First-principles data

We ran r2SCAN+rVV10 on HgK2GeTe4 (space group I-42m) and found that its E_f is -0.63 eV per atom. We ran r2SCAN on Zn3Au12Cu (space group P4/mmm) and found that its calculated Eg is 0.00 eV. We ran r2SCAN+rVV10 and r2SCAN on SnBSe3 (space group P1) and found that its αe is 1.70, its polaron binding energy for electrons is 25 meV, its polaron mass for electrons is 0.91 m0, its hole–LO-phonon Fröhlich coupling αh is 1.83, its polaron binding energy Ep (holes) is 27 meV and its polaron-renormalized hole effective mass is 0.95 m0. We ran r2SCAN on RbLiSO3·2H2O (space group Cm) and found that its principal component of the electric field gradient at the rubidium site is 3.15 ×10²¹ V/m², its rubidium electric field gradient (EFG) asymmetry parameter is 0.04, its magnitude of e²qQ/h at the Rb site is 10.2 MHz, its frequency of the uppermost Rb NQR line is 5.08 MHz, its principal component of the electric field gradient at the lithium site is 0.056 ×10²¹ V/m² and its lithium electric field gradient (EFG) asymmetry parameter is 0.35. When ErPrS3 (space group P2_1/m) is calculated with r2SCAN, the m* of holes at 15° from the normal to (100) is 0.43 m0, the hole effective mass along the b axis is 1.3 m0 and the mh at 15° to [001] is 1.6 m0. We ran r2SCAN on ZnAgSr (space group Pnma) and found that its mean Bader effective charge QB of Sr is 1.33 e, its mean Bader effective charge QB of Ag is -0.94 e and its mean Bader effective charge QB of Zn is -0.39 e. We ran r2SCAN+rVV10 on filled skutterudite Ru4EuSb12 and found that its magnetic moment per atom is 0.38 Bohr magnetons per atom. Experimentally, it has a saturation moment per atom of 0.429 μB (filled skutterudite, single crystal, printed per Eu). We ran r2SCAN on CrMgSe2 (space group P4/mmm) (at a temperature of 600 K) and found that its median mean free path of heat-carrying phonons is 12 nm, its median vg (heat carriers) is 2.5 km s⁻¹ and its κ-weighted median phonon relaxation time is 5.0 ps. We ran r2SCAN on Au4CaSr (space group Immm) and found that its calculated E_gap with SO coupling is 0.00 eV. We ran r2SCAN on V6W2Al (space group C2/m) and found that its E_f is -0.07 eV per atom. We ran r2SCAN on Ga7AgCa2 (space group P-4m2) and found that its density of states at the Fermi level is 0.23 per eV per atom. When UFr4Se4 (space group I-42m) is calculated with r2SCAN+rVV10 shifted to the HSE06 gap, the direct absorption onset at α = 1 μm⁻¹ is 2.92 eV, the calculated absorption onset energy minus bandgap is 0.09 eV, the direct absorption onset at α = 10 μm⁻¹ is 3.99 eV, the α_dir(589 nm) is 0.00 per μm and the ideal solar conversion efficiency of a 0.5 micron thick PV cell without phonon-assisted absorption is 2.4 %. We ran r2SCAN+rVV10 on C5H16CrN2O4 (space group P-1) and found that its minimum N–H interatomic distance is 1.04 Å, its minimum H–C interatomic distance is 1.09 Å, its shortest C–C distance is 1.53 Å and its minimum Cr–O interatomic distance is 1.61 Å. We ran HSE06 on TiZnF6 (space group Fm-3m) (+1.5% isotropic strain within the (001) plane) and found that its calculated smallest valence-to-conduction band gap at the same k-point is 6.666 eV. When Cs4P2Se6·4H2O (space group Pnnm) is calculated with r2SCAN, the hole effective mass along c is 0.89 m0, the hole effective mass along the b axis is 2.7 m0 and the a-axis hole mass mh,a is 7.3 m0. When TaScO4 (space group C2/c) is calculated with r2SCAN, the mean Bader effective charge QB of Sc is 2.17 e, the mean Bader effective charge QB of Ta is 2.98 e and the mean Bader effective charge QB of O is -1.29 e. When Ga3SiCN3 (space group Pm) is calculated with r2SCAN, the frequency of the most intense IR-active phonon is 551 1/cm, the intensity of the strongest IR band is 1423 km/mol, the sum of infrared (IR) band intensities is 8370 km/mol and the maximum polar LO phonon wavenumber is 894 1/cm. We ran r2SCAN on Mg8Zn2Ga (space group C2/m) and found that its magnitude of e²qQ/h at the Ga site is 11.5 MHz and its frequency of the uppermost Ga NQR line is 6.44 MHz. We ran r2SCAN on LuKP2O7 (space group P2_1/c) and found that its mean Bader effective charge QB of K is 0.91 e, its mean Bader effective charge QB of Lu is 2.33 e, its mean Bader effective charge QB of P is 3.88 e and its mean Bader effective charge QB of O is -1.57 e. We ran r2SCAN on NiCoLa2O6 (space group R-3) and found that its volumetric mass density is 7.193 g cm⁻³, its mean nearest-neighbour (NN) spacing is 2.013 Å, its cell parameter a is 5.477 Å, its lattice parameter c is 13.10 Å, its average distance from Ni to its 6 nearest neighbors is 1.996 Å and its average distance from Co to its 6 nearest neighbors is 1.896 Å. We ran r2SCAN on hexagonal MgB2 and found that its αV/3 at 100 K is 2.2 10⁻⁶/K, its αV/3 at 200 K is 6.2 10⁻⁶/K, its αV/3 at 300 K is 8.8 10⁻⁶/K, its αV/3 at 400 K is 10.3 10⁻⁶/K, its αV/3 at 500 K is 11.1 10⁻⁶/K and its αV/3 at 700 K is 12.0 10⁻⁶/K. Experiment gives it a linear thermal expansion coefficient of 8.3 10⁻⁶/K (298 K, approximate value). We ran r2SCAN+rVV10 on NbRaCsS4 (space group P2_1/m) and found that its principal component of the electric field gradient at the cesium site is 2.83 ×10²¹ V/m², its cesium electric field gradient (EFG) asymmetry parameter is 0.68, its magnitude of e²qQ/h at the Cs site is 0.235 MHz, its frequency of the uppermost Cs NQR line is 0.048 MHz, its principal component of the electric field gradient at the radium site is -17.9 ×10²¹ V/m² and its radium electric field gradient (EFG) asymmetry parameter is 0.59. When an In6Ba11O3(101) slab (space group I4/mcm) (a half-occupied layer of Ba termination above Ba and In) is calculated with r2SCAN, the E_vac − EF is 2.20 eV. We ran r2SCAN on the (001) surface of CaPd2Ge2 (space group I4/mmm) (ending in Ca over Ge and, on the other side, ending in Ge over 2 Pd) and found that its avg. surface energy γs is 1.07 J m⁻² and its tensile surface stress averaged over both faces and all in-plane directions is 0.1 N/m. We ran an estimate of Ce³⁺'s light (r2SCAN+U ΔSCF and a learned potential's force constants) on Al11Sc8La12BO48 (space group I-4) and found that its estimated Stokes shift of the Ce³⁺ emission is 0.42 eV and its estimated PL linewidth of each Ce(III) doublet component at T = 300 K is 287 meV. We ran r2SCAN with HSE06 band edges on an Al-on-Zn substitution in LiNbO3-type SnZnO3 (space group R3c) (in the growth limit that most favours this defect) (remark: further charges may be stable) and found that its defect formation energy at mid-gap is -1.10 eV. When IrMgBa2O6 (space group Fm-3m) is calculated with r2SCAN, the bulk modulus is 134 GPa. We ran r2SCAN+rVV10 on AuBiSb (space group P213) and found that its bulk modulus is 81 GPa. We ran r2SCAN+U on FeMnLiO4 (space group Imma) and found that its u_rms(Fe) along a at 298 K is 0.074 Å, its rms displacement of Fe along the b axis at 298 K is 0.066 Å, its Fe c-axis RMS displacement at 298 K is 0.070 Å, its u_rms(O) along a at 298 K is 0.068 Å, its rms displacement of O along the b axis at 298 K is 0.072 Å and its O c-axis RMS displacement at 298 K is 0.069 Å. We ran r2SCAN on PbPdF4 (space group I4/mcm) (at 300 K) and found that its lattice thermal conductivity κL in the a direction is 1.7 W/(m·K), its lattice contribution to the b-axis thermal conductivity is 1.7 W/(m·K) and its LTC along the c-axis is 2.3 W/(m·K). When a vacant O site in thoreaulite (Ta2SnO6) (8f site at (0.07, 0.08, 0.59)) is calculated with r2SCAN with HSE06 band edges (remark: further charges may be stable), the trap level Et − Ev (2+/+) is 1.76 eV, the trap depth Ec − Et (2+/+) is 1.28 eV, the trap level Et − Ev (+/0) is 1.85 eV and the trap depth Ec − Et (+/0) is 1.19 eV. We ran r2SCAN+U on Ni2CdF6 (space group P4_2/mnm) and found that its mean Bader effective charge QB of Cd is 1.52 e, its mean Bader effective charge QB of Ni is 1.51 e and its mean Bader effective charge QB of F is -0.76 e.